We ran DFT-r2SCAN on tetragonal VFe5 [P4/mmm, tetragonal] and found that its unscreened Drude ħω_p is 4.49 eV, its lowest bare plasma energy over all polarisations is 4.41 eV, its position of the lowest plasmon resonance is 7.13 eV, its Q_LSP (−ε′/ε″) at 633 nm is 0.00, its solar absorptance of an opaque sample is 40 % and its visible light transmittance of a 10 nm film is 21 %.
When tetragonal NiAuAl4 [P4/mmm, tetragonal] is calculated with DFT-r2SCAN, the unscreened Drude ħω_p is 7.08 eV, the lowest bare plasma energy over all polarisations is 6.63 eV, the position of the lowest plasmon resonance is 2.30 eV, the width of the transparent window on the high-energy side of the plasmon is 0.00 eV, the Q_LSP (−ε′/ε″) at 633 nm is 1.9 and the solar absorptance of an opaque sample is 29 %.